Calculated properties

Formula, Space group, System, Functional, Remark, Result
monoclinic K₆Si₂O₇, P2₁/c, "P(Si), at the chemical potential limit most favorable to the defect", r2SCAN with HSE06 band edges, further charges may be stable, formation energy with Fermi level at valence band top (charge +1) -2.58 eV; formation energy with Fermi level at valence band top (charge -1) 6.59 eV
orthorhombic Sr₂ScGaS₅, Cmc2₁, "Pm(Sr), Wyckoff 4a (0, 0.13, 0.36), at the chemical potential limit that most favors the defect", r2SCAN with HSE06 band edges, further charges may be stable, formation energy with Fermi level at valence band top (charge +1) -1.93 eV
rhombohedral RbTmO₂, R-3m, "N(O), at the chemical potential limit most favorable to the defect", r2SCAN with HSE06 band edges, -, formation energy with Fermi level at valence band top (charge +2) 0.50 eV; formation energy with Fermi level at valence band top (charge +1) 1.05 eV; formation energy with Fermi level at valence band top (charge 0) 2.43 eV; formation energy with Fermi level at valence band top (charge -1) 4.90 eV
orthorhombic SrHfO₃, Pnma, "Cl(O), 4c site at fractional coordinates (0.48, 0.25, 0.57), growth optimized for forming this defect", r2SCAN with HSE06 band edges, -, formation energy with Fermi level at valence band top (charge +1) -2.23 eV; formation energy with Fermi level at valence band top (charge 0) 3.62 eV; formation energy with Fermi level at valence band top (charge -1) 10.10 eV
orthorhombic BaCaGa₄O₈, Imm2, "La(Ca), at the chemical potential limit most favorable to the defect", r2SCAN with HSE06 band edges, -, formation energy with Fermi level at valence band top (charge +1) -3.69 eV; formation energy with Fermi level at valence band top (charge 0) 1.20 eV; formation energy with Fermi level at valence band top (charge -1) 6.67 eV
monoclinic BaGa₂Si₂O₈, C2/c, "Cr(Ga), 8f site at (0.13, 0.43, 0.89), most favorable growth conditions for the defect", r2SCAN with HSE06 band edges, -, formation energy with Fermi level at valence band top (charge -3) 19.07 eV